Calculated properties

Within DFT (r2SCAN), Ca3Ni2Zn9 [Immm] is found to have an elastic tensor component C$_{11}$ of 137 GPa, an elastic tensor component C$_{12}$ of 44.8 GPa, an elastic tensor component C$_{13}$ of 52.9 GPa, an elastic tensor component C$_{22}$ of 88.4 GPa, an elastic tensor component C$_{23}$ of 47.7 GPa and an elastic tensor component C$_{33}$ of 96.2 GPa.
NiCo2S4 [Fd-3m] was studied in DFT (r2SCAN), where its charge-current spin polarization P$_j$ (majority spin positive) equals 0.00 %, its lowest plasma frequency ω$_p$ along any direction equals 2.75 eV, its largest principal plasma frequency equals 2.75 eV, its ρλ product equals 22.2 10⁻¹⁶ Ω m², its product of bulk resistivity and mean free path along the most favourable axis equals 22.2 10⁻¹⁶ Ω m² and its resistivity–mean free path product along the least favorable axis equals 22.2 10⁻¹⁶ Ω m².
CaAl$_4$S$_7$ [Pmn2$_1$] was studied in DFT (r2SCAN), where its elastic tensor component C$_{11}$ equals 51.5 GPa, its elastic tensor component C$_{12}$ equals 12.8 GPa, its elastic tensor component C$_{13}$ equals 6.4 GPa, its elastic tensor component C$_{22}$ equals 57.7 GPa, its elastic tensor component C$_{23}$ equals -0.1 GPa and its elastic tensor component C$_{33}$ equals 50.9 GPa.
Within DFT (PBEsol), Pb$_2$CGe [R3m] is found to have a lowest zone-center optical phonon frequency (negative if imaginary) of 23.32 1/cm.
Within DFT (r2SCAN), K$_2$Na(O$_2$)$_4$ [P$\bar{1}$] is found to have a shortest O–O bond length of 1.27 Å, a nearest-neighbour Na–O distance of 2.34 Å and a nearest-neighbour K–O distance of 2.78 Å.
Within hybrid DFT (HSE06), TiAuIn$_2$ [P4/mmm] ([001] axis strained uniaxially by -3.6%) is found to have a V/N of 18.9 Å³ per atom.
Within hybrid DFT (HSE06), MgCdNp$_2$O$_8$ [Cmmm] is found to have a calculated energy band gap of 3.20 eV.
Within DFT (r2SCAN), NiNb$_3$S$_6$ [P6$_3$22] is found to have an ω$_p$ of 1.74 eV, an rms electron group velocity at E$_F$ of 2.30 ×10⁵ m/s, an interconnect figure of merit ρλ of 39.4 ×10⁻¹⁶ Ω m², a plasma frequency along the direction where it is lowest of 0.59 eV, a maximum plasma frequency of 2.09 eV and a ρ$_{0λ}$ along the best axis of 27.6 ×10⁻¹⁶ Ω m².
the SrCuO$_6$I(11$\bar{2}$0) surface [P312] (film thickness 7.7 Å) was studied in DFT (PBEsol), where its calculated energy band gap equals 0.00 eV.
Within DFT (r2SCAN), CeU$_3$Pu$_2$N$_6$ [C2/m] is found to have a V/N of 15.2 Å³ per atom.
Within r2SCAN+U, Ba$_3$CrTi$_2$O$_9$ [C2/m] is found to have a band gap pressure coefficient of -4.2 meV/GPa, a calculated volume deformation potential of the band gap a$_V$ of 0.73 eV, a calculated volume deformation potential of the minimum direct band gap of 0.73 eV, a d ln M/d ln V of 0.63 and a bulk modulus (K) of 174 GPa.
the NdRuAsO(100) surface [P4/nmm] (film thickness 4.0 Å) was studied in DFT (PBEsol), where its workfunction equals 4.24 eV.
ZrSe$_2$ [P2$_1$/m] (calculated at 300 K) was studied in DFT (r2SCAN), where its lattice contribution to the thermal conductivity equals 5.4 W/(m K), its isotopically pure κ$_{ph}$ equals 5.5 W/(m K), its lattice thermal conductivity at a crystallite size of 100 nm equals 3.5 W/(m K), its lattice component of thermal diffusivity equals 3.2 mm²/s, its volumetric heat capacity at constant volume equals 1.67 MJ/(m³ K) and its heat-capacity-weighted anharmonic phonon linewidth as a percentage of frequency equals 1.2.
In$_6$Ge$_{46}$Se$_{48}$ glass (at.%) was studied in r2SCAN+rVV10 (remark: a learned potential made the glass), where its harmonic phonon specific heat at 100 K equals 0.224 J/g·K, its harmonic phonon specific heat at 150 K equals 0.267 J/g·K, its harmonic phonon specific heat at 200 K equals 0.287 J/g·K, its harmonic phonon specific heat at 250 K equals 0.298 J/g·K, its harmonic phonon specific heat at 300 K equals 0.304 J/g·K and its harmonic phonon specific heat at 400 K equals 0.310 J/g·K.
AcRh2Si [Cmcm] was studied in DFT (r2SCAN), where its worst-axis resistivity scaling figure of merit ρ$_0$ × λ equals 33.0 ×10⁻¹⁶ Ω m².
The point defect Mn$_\text{Cu}$ (4-fold site) in La$_2$Cu$_3$AuAs$_4$ [C222] (substituted fraction x = 1/9) was studied in DFT (r2SCAN), where its a equals 6.315 Å, its cell parameter along the b axis equals 6.301 Å, its length of lattice vector c equals 9.765 Å, its mean dopant–neighbour distance over the 4 closest atoms equals 2.647 Å and its relative variation of the volume per atom equals 0.786 %.
Within DFT (r2SCAN), AlCm$_3$TiS$_7$ [P6$_3$] is found to have an absolute value of eQV_zz/h at the titanium nucleus of 14.3 MHz and a highest zero-field quadrupole resonance frequency of the Ti nuclei of 2.96 MHz.
Within r2SCAN+rVV10, C$_{11}$H$_9$ClN$_4$OS$_2$ [P$\bar{1}$] is found to have a V/N of 11.4 Å³ per atom.
Within r2SCAN with HSE06 band edges, the point defect Ni$_\text{Cu}$ in ErCuS$_2$ [Pnma] is found to have a FWHM at 300 K of the luminescence from hole capture by a centre of charge -1 of 0.33 eV.
Within r2SCAN+DMFT at 600 K with a fixed double counting, Mn$_2$Ir$_2$Al [I4/mmm] (double counting: fixed, kelvin: 600) is found to have a DMFT magnetic-ion character of the band-edge states (lesser of the two edge values, 0 if there is no gap or a broad band defines it) of 0.00 %.
Within r2SCAN+rVV10, AlAs(100) [F$\bar{4}$3m] on top of CaGeN$_2$(001) [I$\bar{4}$2d] is found to have a work of separation (WoS) of 3.49 J m-2, a minimum distance across the interface d$_{min}$ of 1.91 Å and an interface dipole potential of 2.65 eV.
Within DFT (PBEsol), ThSiSe [I4/mmm] is found to have a lowest zone-center optical phonon frequency (negative if imaginary) of -149.9 1/cm.
Mg$_3$WN$_4$ [C2/m] was studied in MACE-MPA-0 (machine-learned potential), where its V/N equals 12.8 Å³ per atom.
TiZn12 [I4/mmm] was studied in DFT (r2SCAN), where its electric field gradient V$_{zz}$ at Ti equals -1.68 ×10²¹ V/m², its EFG asymmetry (Ti) equals 0.00, its absolute value of eQV_zz/h at the titanium nucleus equals 10.0 MHz and its highest zero-field quadrupole resonance frequency of the Ti nuclei equals 2.15 MHz.
Within hybrid DFT (HSE06), the point defect Zr$_\text{Al}$ in Al$_{50}$N$_{50}$ glass (mean of the individual site values) (remark: this method missed its lab check in oxides; a learned potential made the glass; only 1 of 6 sites gave a value) is found to have an E$_{vert}$(0→-1) referenced to the valence band maximum of 3.80 eV and a vertical trap depth below the conduction band edge for q = 0 → -1 of -0.38 eV.
Within DFT (r2SCAN), Rh$_2$AuGe$_4$ [R$\bar{3}$m] is found to have a mean Bader charge on rhodium atoms of -0.58 e, a mean Bader charge on gold atoms of -0.48 e and a mean Bader charge on germanium atoms of 0.41 e.
Within DFT (r2SCAN), SrZr$_5$N$_7$ [Cmcm] is found to have a strontium 4d density of states at the Fermi energy per eV per strontium atom of 0.031, a zirconium 4d density of states at the Fermi energy per eV per zirconium atom of 0.26 and a nitrogen 2p density of states at the Fermi energy per eV per nitrogen atom of 0.041.
Within DFT (r2SCAN), Au$_2$HPS$_4$ [P1] is found to have a lowest zone-center optical phonon frequency (negative if imaginary) of 45.21 1/cm, a ⟨ε$_∞$⟩ of 4.827 and a direction-averaged n(0) of 2.197.
Within DFT (r2SCAN), LaRh2GeSb [P4/nmm] is found to have a lanthanum 5d occupation number per atom of 2.2, a La 5d-band center vs. E$_F$ (occupied states) of -2.49 eV, a lanthanum 4f occupation number per atom of 0.2, a La 4f-band center vs. E$_F$ (occupied states) of -1.84 eV, a rhodium 4d occupation number per atom of 8.4 and a Rh 4d-band center vs. E$_F$ (occupied states) of -2.67 eV.
Within DFT (r2SCAN), the Li$_3$Pr$_2$(BO$_3$)$_3$(001) surface [P2$_1$/c] is found to have an E$_{surf}$ of 1.05 J m-2.
SrIr2Al9 [P6/mmm] was studied in DFT (r2SCAN), where its strontium 4d density of states at the Fermi energy per eV per strontium atom equals 0.14, its iridium 5d density of states at the Fermi energy per eV per iridium atom equals 0.090 and its aluminum 3p density of states at the Fermi energy per eV per aluminum atom equals 0.10.
Co$_3$PO$_8$ [R$\bar{3}$m] (at 20 gigapascals) was studied in DFT (PBEsol), where its V/N equals 8.6 Å³ per atom.